Compound & Method & Calculated least direct gap [eV] & Density [g/cm³] \\
\hline
double perovskite Ba$_{2}$CaMoO$_{6}$ & HSE06 hybrid DFT & 3.59 & 5.73 \\